DFT results

Formula, Symmetry, System, Functional, Computed bandgap [eV]
InTiGePSe6, R3, -, optB88-vdW, 0.48
LT-PtTiGe, -, uniaxial strain ∥ [001]: +1%, DSH, 1.33
Ir₃PtGe₂Si₂, "Amm2, no. 38", -, HSE06 hybrid DFT, 0.00
InAl4Sb4P, Cm, -, TPSSh, 1.30